Computed values

rhombohedral Cu3BiCs2F12 (space group R-3m, no. 166)
functional: r2SCAN+U
V_zz(Cs): -0.59 ×10²¹ V/m²
EFG asymmetry (Cs): 0.30
magnitude of the Cs quadrupole coupling constant: 0.049 MHz
max. NQR freq. (Cs): 0.010 MHz
V_zz(Bi): 8.64 ×10²¹ V/m²
EFG asymmetry (Bi): 0.04

CsMoF7 (space group Pa-3)
functional: DFT (r2SCAN)
V_zz(Mo): -7.41 ×10²¹ V/m²
EFG asymmetry (Mo): 0.00
magnitude of the Mo quadrupole coupling constant: 3.94 MHz
max. NQR freq. (Mo): 1.18 MHz